First-principles data

[PBEsol+D3(BJ)] CaAuAs (space group P-62m): ΔE relative to P-6m2 = -47.55 meV atom⁻¹